Simulation summary

| compound | space group | case | functional | remark | result | measured |
|---|---|---|---|---|---|---|
| cubic InIrZrMg | #216 | - | r2SCAN | - | mean on site force constant (Mg) 104 N/m; mean on site force constant (Zr) 200 N/m; mean on site force constant (Ir) 134 N/m; mean on site force constant (In) 144 N/m | - |
| monoclinic SnUTl2Te4 | #10 | - | r2SCAN+rVV10 | - | band centre from the valence band top (filled shells, Te 5p) -2.36 eV | - |
| trigonal TiHfAsSb | #156 | P3m1-ordered, unlike-pair fraction 25% | HSE12 | - | density of states within about 0.4 eV of the Fermi level 0.394 states/eV per atom | - |
| EuBrI | Pnma | S substituting for Br, 1 in 8 | PET-OMat-S (machine-learned potential) | - | substitution energy 0.55 eV | - |
| tetragonal Al5AgFe4 (100) | #123 | top layer 5 Al, then Fe4Ag | r2SCAN | - | work function 3.50 eV | - |
| tetragonal Ga2YLa2 | #127 | - | r2SCAN | - | states at the Fermi level per eV per atom of its element (La 5d) 1.06; states at the Fermi level per eV per atom of its element (La 4f) 0.093; states at the Fermi level per eV per atom of its element (Y 4d) 0.76; states at the Fermi level per eV per atom of its element (Ga 4s) 0.016; states at the Fermi level per eV per atom of its element (Ga 4p) 0.78 | - |
| trigonal Al4PAsSb2 | #156 | - | PBEsol | - | lowest optical phonon at the zone centre (negative if imaginary) 39.29 cm⁻¹; mean lattice thermal conductivity at 300 K 19.22 W/(m K); lattice thermal conductivity across the c axis at 300 K 22.57 W/(m K); lattice thermal conductivity along the c axis at 300 K 12.52 W/(m K); mean lattice thermal conductivity at 300 K with a single isotope of each element 19.39 W/(m K) | - |
| tetragonal Sn2GaLa5 (101) | #140 | - | RPBE | - | adsorption energy of H by RPBE -0.83 eV; adsorption energy of OH by RPBE -2.15 eV; adsorption energy of H less that of OH by RPBE 1.32 eV | - |
| NiAu3Bi8 | R-3 | - | r2SCAN+rVV10 | - | mean Bader charge (Ni) -0.28 e; mean Bader charge (Au) -0.69 e; mean Bader charge (Bi) 0.29 e | - |
| monoclinic In3Sr2Ge2 | #12 | - | r2SCAN | - | states at the Fermi level 0.43 per eV per atom | - |
| trigonal BiPO4(0001) covered by orthorhombic CaSO4(100), fit 3 | - | - | r2SCAN+rVV10 | - | work of separation 0.602 J/m²; shortest distance across 2.26 Å; interface dipole 0.613 eV | - |
| cubic PtBa4 | #221 | - | r2SCAN+D3(BJ)-ATM | - | volume 50.9 Å³ per atom | - |
| trigonal MgCa2BaSi2O8 | #147 | missing Ba atom (v(Ba)) | r2SCAN with HSE06 band edges | further charges may be stable | unpaired electrons (charge +2) 0.00; unpaired electrons (charge -1) 1; unpaired electrons (charge -2) 0.00 | - |
| orthorhombic Bi2SiO5(100) covered by orthorhombic MoO3(100) | - | - | r2SCAN+rVV10 | - | shortest distance across 2.73 Å | - |
| rhombohedral Sr6ScAlB6O18 | #148 | - | r2SCAN | - | bulk modulus 99 GPa | - |
| monoclinic Bi2Mg2Sr | #12 | - | r2SCAN | - | volume 32.1 Å³ per atom | - |
| InP/In0.5Al0.0625Ga0.4375As heterojunction on a (001) InP substrate | - | - | HSE06 + SOC | - | electron barrier from the first layer into the second -0.235 eV; hole barrier from the first layer into the second -0.407 eV; calculated first layer's gap 1.384 eV; calculated second layer's gap 0.742 eV | - |
| trigonal GaAlN2 | #156 | +2.4% uniaxial strain parallel to [0001] | PBEsol | without LO-TO splitting | highest zone-center phonon 676 cm⁻¹ | - |
| tetragonal HgAuAg | #107 | - | G0W0@r2SCAN | - | lifetime of electrons at 2 eV by G0W0 14.0 fs; inelastic mean free path of electrons at 2 eV by G0W0 19.2 nm; inelastic mean free path of electrons at 5 eV by G0W0 4.5 nm; lifetime of holes at 2 eV by G0W0 14.1 fs; inelastic mean free path of holes at 2 eV by G0W0 15.8 nm | - |
| VCoB | Cmcm | - | r2SCAN | - | interband ε2 (3 eV) 21; interband ε2 (5 eV) 9.5 | - |
| α-triphosphorus pentanitride | #15 | missing N atom (v(N)), 8f site at (0.13, 0.36, 0.19) | r2SCAN with HSE06 band edges | further charges may be stable | unpaired electrons (charge +1) 0.00; unpaired electrons (charge 0) 1; unpaired electrons (charge -1) 0.00; unpaired electrons (charge -2) 1 | - |
| α′-gallium(III) sulfide | #9 | - | HSE06 | - | electronic permittivity 5.32; refractive index 2.31; birefringence 0.038; reflectance below the gap 0.156; electronic polarisability 15.4 Å³ per formula unit | size of the birefringence 0.0239 (β, monoclinic, single crystal); Ga2S3 (γ, F-43m): electronic permittivity 5.8 (298 K, infrared reflectivity) |
| Pt3NbSe2Te6 | P3m1 | - | r2SCAN+rVV10+SOC | - | density of states within about 0.4 eV of the Fermi level 0.542 states/eV per atom | - |
| cubic SiGe(110)/orthorhombic RuAs2(010) interface | - | - | r2SCAN+rVV10 with HSE06 band edges | - | valence offset (film less substrate) 0.87 eV; conduction offset (film less substrate) 0.88 eV | - |
| monoclinic RuBiSr2O6 | #12 | - | r2SCAN shifted to the HSE06 gap | - | refractive index at 589 nm (along b) 2.62; refractive index at 589 nm (nearly perpendicular to the bc plane) 2.90; refractive index at 589 nm (at 8° from c) 2.67 | - |
| orthorhombic Al3Ru4Ge | #47 | - | r2SCAN | - | shear modulus 118 GPa; Young's modulus 303 GPa; Poisson ratio 0.28; density 8.72 g/cm³; hydrostatic bulk modulus 228 GPa; universal anisotropy index 0.03 | - |
| Rb2ZnH4 | Pnma | electrons | HSE06 + SOC | - | Seebeck coefficient at 900 K (doping 1e+18 per cm³) -702 μV/K; Seebeck coefficient at 900 K (doping 1e+19 per cm³) -504 μV/K; Seebeck coefficient at 900 K (doping 1e+20 per cm³) -307 μV/K; Seebeck coefficient at 900 K (doping 1e+21 per cm³) -120 μV/K | - |
| rhombohedral indium fluoride | #167 | - | HSE06 | - | lattice constant a 5.622 Å; lattice constant c 14.381 Å | a = 5.419, c = 14.43 Å (VF3 type) |
| tetragonal AgPd12Y3 | #123 | - | r2SCAN | - | resistivity times mean free path along worst axis 27.5 ×10⁻¹⁶ Ω m² | - |
| Rb2NaBiF6 | Fm-3m | - | r2SCAN | - | electrons per atom (filled shells, Rb 4p) 6.0; band centre from the valence band top (filled shells, Rb 4p) -8.99 eV; electrons per atom (filled shells, Bi 6s) 1.8; band centre from the valence band top (filled shells, Bi 6s) -7.11 eV; electrons per atom (filled shells, Bi 6p) 1.0; band centre from the valence band top (filled shells, Bi 6p) -4.06 eV | - |
| orthorhombic Ag11Ba3 | #71 | - | r2SCAN | - | unscreened plasma energy of free electrons 4.03 eV; least unscreened plasma energy over polarisations 3.50 eV; lowest plasmon 7.63 eV; plasmonic quality −ε1/ε2 at 633 nm 0.75; sunlight absorbed by an opaque piece 35 %; daylight through a 10 nm film 38 % | - |
| chalcostibite CuSbS2 | Pnma | Sn on Sb's site | r2SCAN+rVV10 with HSE06 band edges | - | unpaired electrons (charge 0) 1; unpaired electrons (charge -1) 0.00 | - |